Calculated properties

## Fe2BP3O12 (0001) surface in P63/m, No. 176, top layer Fe, then 3 O, from the bulk band edges
r²SCAN+U results
surface electron affinity (EA): 3.24 eV